crystal; space group; system; theory; remark; result
V2O3F3; P1, no. 1; -; r2SCAN+U; -; calculated energy band gap 1.04 eV
MnFe; Pmma, no. 51; -; r²SCAN; -; theoretical density 6.88 g cm⁻³
AgAsO3; R-3, no. 148; -; HSE; -; calculated lowest direct bandgap 2.193 eV
Na2AgPdCl6; P1, no. 1; -; r2SCAN shifted to the HSE06 gap; -; "principal refractive index at 589 nm (axis inclined 46° to c) 1.18; principal refractive index at 589 nm (axis inclined 45° to c) 2.05; index of refraction at 38° to the a-axis for a wavelength of 589 nm 2.25"
ZnGaAlSe4; I-4, no. 82; -; r²SCAN; -; "theoretical density 4.69 g cm⁻³; energy relative to the most stable decomposition products 2 meV per atom; cohesion energy 3.45 eV per atom"
CaFeTi2N4; Cmcm, no. 63; -; r²SCAN; -; maximum spin moment within an atomic sphere 2.66 μ_B
Cs2HfO3; Cmcm, no. 63; -; r²SCAN; -; "lowest optical phonon frequency at Γ (imaginary shown as negative) 43.53 cm^-1; average high-frequency dielectric constant 3.280; directionally averaged long-wavelength refractive index 1.811"
Ge (100) [Fd-3m]/CaS (100) [Fm-3m]; -; -; r2SCAN+rVV10; -; "work of interfacial separation 0.960 J/m2; shortest distance across the interface 2.51 Å; interface dipole barrier 1.96 eV"
ordered Ge0.0625Si0.9375; P-1, no. 2; -; r²SCAN; -; "mean Ge Bader volume 22.8 Å3; mean Si Bader volume 20.1 Å3"
LaCoPdSi2; I-4m2, no. 119; -; r²SCAN; -; "Fermi-level DOS projected onto La 5d orbitals (per eV per La atom) 0.53; Fermi-level DOS projected onto La 4f orbitals (per eV per La atom) 0.066; Fermi-level DOS projected onto Co 3d orbitals (per eV per Co atom) 0.53; Fermi-level DOS projected onto Pd 4d orbitals (per eV per Pd atom) 0.18; Fermi-level DOS projected onto Si 3p orbitals (per eV per Si atom) 0.24"
LaTh3N4; Cmmm; -; r2SCAN+rVV10; -; ΔHf -1.78 eV per atom
Sc5Re2O12; C2/m; -; PBE0; -; theoretical density 6.10 g cm⁻³
C11b MoGe2; -; -; r²SCAN; -; "ħΩ_p 2.2 eV; RMS Fermi speed 0.52 ×10⁶ m/s; N(EF) for both spins 0.10 per eV per atom; electron–phonon mass-enhancement parameter λ 0.11; electron–phonon transport coupling constant λtr 0.11; phonon energy at which the cumulative transport electron-phonon coupling reaches half its total 24 meV"
HfZr4N; C2/c; (10-1) surface; r²SCAN; -; E_vac − EF 3.21 eV
Yb2Ru2O7 pyrochlore; -; -; PBEsol+U; -; static dielectric constant ε0 19.2
BaAg2ZnF8; P-1; -; r²SCAN; without LO-TO splitting; maximum zone-center phonon frequency (no LO-TO splitting) 477 cm^-1
Ni3Sn2Bi; Cmcm; -; PET-OMat-S (machine-learned potential); -; ΔHf -0.17 eV per atom
Pt2CoAl; P4/mmm, no. 123; -; optPBE-vdW; -; "near-Fermi-level density of states (DOS, window half-width ≈ 0.2 eV) 1.072 states/eV per atom; mean Fermi speed 2.217 10⁵ m/s; spin polarization P close to the Fermi level -71.29 %; highest spin magnetic moment among all atomic sites 1.566 μ_B"
LaAlGeO5; C2/c, no. 15; -; PBEsol+SOC; -; "calculated widest gap in the density of states around EF 3.723 eV; calculated gap between the highest occupied and lowest unoccupied levels 3.723 eV"
Sn3Pb3Si2; P3m1, no. 156; -0.5% biaxial strain in the (0001) plane; GGA-PBEsol; -; "near-Fermi-level density of states (DOS, window half-width ≈ 0.2 eV) 0.249 states/eV per atom; E_strained − E_unstrained 0.328 meV per atom; mean in-plane stress (negative in compression) -0.345 GPa"
Mg2Sc2S3Te2; P-3m1, no. 164; -; DFT-LDA; doubtful; hole effective mass mh* harmonically averaged over directions 1.081 m0
ordered Zr0.5Ti0.5Te2; P2/m, no. 10; -; PBEsol with spin–orbit coupling; -; "electron–phonon mass-enhancement parameter λ 0.37; Σλ_ν/λ for the three lowest phonon branches (ν = 1–3) 18 %; critical temperature for superconductivity 0.11 K; Tc (anisotropic) 0.16 K; Tc (McMillan) 0.13 K; superconducting transition temperature from the Allen–Dynes formula 0.14 K"
Sc4Rh3Al; P4/mmm; -; r²SCAN; -; "Fermi-level DOS projected onto Sc 3d orbitals (per eV per Sc atom) 0.41; Fermi-level DOS projected onto Rh 4d orbitals (per eV per Rh atom) 0.40; Fermi-level DOS projected onto Al 3p orbitals (per eV per Al atom) 0.36"
Al2SnAs2; P3m1; -; PET-MAD, harmonic, on a structure that the potential relaxed and DFT didn't; -; "lowest zone-center optical phonon frequency (MLIP, imaginary shown as negative) 6 cm^-1; ML-potential frequency of the top Gamma-point phonon excluding the LO shift 389 cm^-1; minimum phonon frequency over cell-doubling q-points with a machine-learned interatomic potential (negative values denote imaginary frequencies) -16 cm^-1; frequency of the most unstable phonon mode with a machine-learned interatomic potential (negative, or 0 if all modes are stable) -16 cm^-1; highest phonon frequency from a machine-learned interatomic potential 389 cm^-1"